marcasite-type N2Ru
functional: r²SCAN
mean Ru Bader volume: 11.2 Å3
mean N Bader volume: 7.8 Å3

B4CuO10Tm2 (space group P21/c)
functional: r2SCAN+U
mean Tm Bader volume: 11.8 Å3
mean Cu Bader volume: 8.8 Å3
mean B Bader volume: 1.2 Å3
mean O Bader volume: 11.3 Å3

sodium europium platinum phosphide NaEuPt2P2 (space group P63/mmc)
functional: r²SCAN
mean Na Bader volume: 9.3 Å3
mean Eu Bader volume: 18.1 Å3
mean Pt Bader volume: 26.4 Å3
mean P Bader volume: 20.8 Å3

Hf4SnSi (space group P4/mcc)
functional: r²SCAN
mean Hf Bader volume: 18.7 Å3
mean Sn Bader volume: 25.5 Å3
mean Si Bader volume: 21.6 Å3

rubidium protactinium uranium sulfide Rb3PaU2S6 (space group C2/m)
functional: r2SCAN+rVV10
mean Rb Bader volume: 27.1 Å3
mean Pa Bader volume: 21.2 Å3
mean U Bader volume: 21.8 Å3
mean S Bader volume: 30.9 Å3

copper mercury iodide CuHgI3 (space group C2/m)
functional: r2SCAN+rVV10
mean Cu Bader volume: 18.5 Å3
mean Hg Bader volume: 27.3 Å3
mean I Bader volume: 43.8 Å3

lanthanum titanium selenide La3TiSe6 (space group Cmc21)
functional: r2SCAN+rVV10
mean La Bader volume: 22.2 Å3
mean Ti Bader volume: 13.1 Å3
mean Se Bader volume: 35.9 Å3

lithium neptunium titanium sulfide Li3Np2TiS6 (space group C2/m)
functional: r²SCAN
mean Li Bader volume: 3.9 Å3
mean Np Bader volume: 20.1 Å3
mean Ti Bader volume: 10.5 Å3
mean S Bader volume: 29.6 Å3

yttrium copper aluminum silicide Y2Cu4AlSi3 (space group P-4m2)
functional: r²SCAN
mean Y Bader volume: 14.9 Å3
mean Cu Bader volume: 16.3 Å3
mean Al Bader volume: 8.5 Å3
mean Si Bader volume: 18.2 Å3

silver bismuth oxide AgBi3O6 (space group P21/c)
functional: r²SCAN
mean Ag Bader volume: 17.9 Å3
mean Bi Bader volume: 16.4 Å3
mean O Bader volume: 13.5 Å3

Au3Sn2 (space group Fdd2)
functional: r²SCAN
mean Au Bader volume: 21.8 Å3
mean Sn Bader volume: 20.1 Å3

scandium tungsten oxide Sc2WO6 (space group P42/mnm)
functional: r²SCAN
mean Sc Bader volume: 8.4 Å3
mean W Bader volume: 8.6 Å3
mean O Bader volume: 13.4 Å3